Computed values

crystal	space group	theory	result
rhombohedral NaNCO	R3m	LDA	electron band mass 0.61 m_0
Si: silicon with 2 Si added, structure e6d228	-	PBEsol	energy relative to the initial configuration 0.52 eV